First-principles data

r²SCAN run on SrCuC in I4/mmm finished: volume per atom = 19.9 A^3/atom
r²SCAN run on Hf8Ti3Ta5Al12 in P6mm finished: E_form = -0.44 eV/atom
r2SCAN+rVV10 run on Rb₂Tl₂Te₃ in C2/m, #12 finished: reflectivity (450 nm) = 20 %, reflectivity (550 nm) = 36 %, reflectivity (633 nm) = 48 %, reflectivity (650 nm) = 49 %
r2SCAN+rVV10 run on C₉H₁₁ClCuN₆ in Pmn2₁, #31 finished: single-crystal elastic constant C44 = 6.5 GPa, single-crystal elastic constant C55 = 3.0 GPa, single-crystal elastic constant C66 = 4.0 GPa